[LDA] beta-CoAl: unit cell volume = 21.67 Å³, number of atoms in the cell = 2, volume per atom = 10.84 Å³
[PBEsol] SnGe₂O₆ (space group C2/c): unit cell volume (36 atoms) = 481.0 Å³
[PBEsol] Ca₄Pd₄ZnHg intermetallic (space group C2/m): unit cell volume = 426.4 Å³, number of formula units Z = 2
[LDA] In₄Ga₂As₃Sb₃ (space group C2): unit cell volume (24 atoms) = 685.0 Å³, volume per atom = 28.54 Å³
[r2SCAN] cesium uranium tantalum oxide (Cs₂UTa₃O₁₂) (space group R3̄m): unit cell volume (hexagonal axes) = 909.9 Å³, number of atoms in the cell = 54
[r2SCAN] WIr₂ intermetallic (space group Cmcm): unit cell volume (12 atoms) = 176.0 Å³
[r²SCAN+rVV10] orthorhombic FeTe₂: unit cell volume (6 atoms) = 125.5 Å³
[r²SCAN+rVV10] Rb2PdAs2 (space group Cmcm): unit cell volume (20 atoms) = 599.4 Å³
[LDA] Li₃Hg₂SbO₆ (space group C2/m): unit cell volume (Z = 2) = 270.9 Å³
[PET-OMAD-S (machine-learned potential)] Hg₄S₂SeTe (space group P4̄m2): unit cell volume = 227.1 Å³, number of formula units Z = 1
[AM05] GaAsS4 (space group I-4): unit cell volume = 294.4 Å³, number of formula units Z = 2, volume per atom = 24.53 Å³
[Tersoff (force field)] zinc-blende GaAs (space group F-43m): unit cell volume (Z = 4) = 180.6 Å³
[r2SCAN] SrCdBiH (space group P3m1): unit cell volume = 101.0 Å³, number of atoms in the cell = 4
[r2SCAN] LiScZrCoCu2Al3 (space group Pm): unit cell volume (Z = 1) = 141.4 Å³, volume per atom = 15.71 Å³
[r2SCAN] RbK3Si8 (space group P6/mmm): unit cell volume (12 atoms) = 307.4 Å³, volume per atom = 25.62 Å³
[PET-OMat-S (machine-learned potential)] Al₂SiS (space group I4̄2d): unit cell volume (Z = 4) = 352.6 Å³
[r2SCAN] SmAgUO5 (space group P-1): unit cell volume = 243.7 Å³, number of atoms in the cell = 16
[r²SCAN+rVV10] Pt3Ga7 (space group Im-3m): unit cell volume (Z = 4) = 673.2 Å³
[r2SCAN] beta-NiB₄O₇: unit cell volume (48 atoms) = 356.2 Å³
[MACE-MPA-0 (machine-learned potential)] LaZrNi2Ge2 (space group P-3m1): unit cell volume (Z = 1) = 112.3 Å³
[r2SCAN] Cr (space group Im3̄m): unit cell volume = 25.98 Å³, number of atoms in the cell = 2, volume per atom = 12.99 Å³
[r²SCAN+D3(BJ)-ATM] Cd₂Zn₃Te₂O₃ (space group P1): unit cell volume (10 atoms) = 185.2 Å³, volume per atom = 18.52 Å³
[MACE-MPA-0 (machine-learned potential)] AgCu₂Sn intermetallic (space group Cmcm): unit cell volume = 258.1 Å³, number of atoms in the cell = 16, volume per atom = 16.13 Å³
[r2SCAN] GaGeO₃ (space group P3̄1m): unit cell volume = 124.3 Å³, number of atoms in the cell = 10
[PBE0] monoclinic CsH₂PO₄ (space group P2₁/m): unit cell volume = 240.2 Å³, number of atoms in the cell = 16
[r2SCAN] Zr₃TaGa₂ intermetallic (space group Fmm2): unit cell volume (24 atoms) = 462.7 Å³
[PBEsol] MgY₂Ag intermetallic (space group P2₁/m): unit cell volume = 199.4 Å³, number of atoms in the cell = 8
[PET-OMAD-S (machine-learned potential)] Pb5S3Se2 (space group C2/m): unit cell volume = 535.7 Å³, number of atoms in the cell = 20
[HSE06] sodium yttrium oxide (NaYO₂) (space group C2/c): unit cell volume (32 atoms) = 434.9 Å³, volume per atom = 13.59 Å³
[r²SCAN+rVV10] CeHBr₂ (space group R3m): unit cell volume (hexagonal axes) = 295.8 Å³, number of formula units Z = 3, volume per atom = 24.65 Å³
[r²SCAN+rVV10] copper oxide (CuO) (space group P4/nmm): unit cell volume = 45.50 Å³, number of atoms in the cell = 4
[r2SCAN] Sc₁₁Fe₄In₉ intermetallic (space group Cmmm): unit cell volume (48 atoms) = 978.2 Å³, volume per atom = 20.38 Å³